DFT results

The (0001) surface of Ba3MnSn2O9 (P-3m1) (ending in half a plane of Mn over BaO3) was studied in r²SCAN+U, where its surface relaxation Δz of the outer Mn atoms (relative to the slab center, outward positive) equals -0.48 Å.
Ga4As3N (100) (P-43m, No. 215) (terminated by half a plane of As over 2 Ga) was studied in r2SCAN, where its surface relaxation Δz of the outer As atoms (relative to the slab center, outward positive) equals 0.04 Å.
Within r²SCAN+rVV10, CaSn2F6 (001) (P-1, No. 2) (terminated by F over Sn) is found to have a surface relaxation Δz of the outer F atoms (relative to the slab center, outward positive) of -0.07 Å.
The (110) surface of SrMg2NiF8 (Cmmm) (ending in half a plane of Mg over F) was studied in r²SCAN+U, where its surface relaxation Δz of the outer Mg atoms (relative to the slab center, outward positive) equals -1.39 Å.
marcasite-type iron diselenide (010) (terminated by Se over Fe) was studied in r2SCAN, where its surface relaxation Δz of the outer Se atoms (relative to the slab center, outward positive) equals 0.03 Å.
The (101) surface of LaIr2SnP (P4/nmm) (ending in La over IrP) was studied in r2SCAN, where its surface relaxation Δz of the outer La atoms (relative to the slab center, outward positive) equals -0.24 Å.
ordered Sr0.5Ca0.5O2 (10-1) (C2, No. 5) (terminated by 2 O over SrCa) was studied in r2SCAN, where its surface relaxation Δz of the outer O atoms (relative to the slab center, outward positive) equals 0.01 Å.
Within r2SCAN, Pt2ZnAl2 (01-11) (P-3m1, No. 164) (terminated by Al over Pt) is found to have a surface relaxation Δz of the outer Al atoms (relative to the slab center, outward positive) of -0.40 Å.
Within r2SCAN, alpha-yttrium trialuminide (10-11) (terminated by 2 Al over Y) is found to have a surface relaxation Δz of the outer Al atoms (relative to the slab center, outward positive) of -0.14 Å.
SbAsSe3 (113) (P21/m, No. 11) (terminated by Se over SbAsSe, Se and Se) was studied in r²SCAN+rVV10, where its surface relaxation Δz of the outer Se atoms (relative to the slab center, outward positive) equals -0.07 Å.
LaInWO6 (10-12) (P-31c, No. 163) (terminated by O over 2 O) was studied in r2SCAN, where its surface relaxation Δz of the outer O atoms (relative to the slab center, outward positive) equals 0.01 Å.
ordered Zr0.5Ti0.5N (110) (P4/mmm, No. 123) (terminated by ZrTiN2 over ZrTiN2) was studied in r2SCAN, where its surface relaxation Δz of the outer Zr atoms (relative to the slab center, outward positive) equals -0.06 Å and its surface relaxation Δz of the outer Ti atoms (relative to the slab center, outward positive) equals -0.24 Å.
Within r²SCAN+rVV10, Ba2NCl (10-11) (R-3m, No. 166) (terminated by half a plane of Cl over Ba) is found to have a surface relaxation Δz of the outer Cl atoms (relative to the slab center, outward positive) of -0.03 Å.
Within r²SCAN+rVV10, AgIn3As2S2 (112) (P-4m2, No. 115) (terminated by S (out of AsS) over In, As (out of AsS) and AgIn) is found to have a surface relaxation Δz of the outer S atoms (relative to the slab center, outward positive) of -0.39 Å.
NiSc7Cl12 (31-42) (R-3, No. 148) (terminated by Sc over NiSc5Cl12) was studied in r2SCAN, where its surface relaxation Δz of the outer Sc atoms (relative to the slab center, outward positive) equals -0.30 Å.
The (010) surface of HfZrO4 (P21/c) (ending in 2 O over HfZr) was studied in r2SCAN, where its surface relaxation Δz of the outer O atoms (relative to the slab center, outward positive) equals 0.03 Å.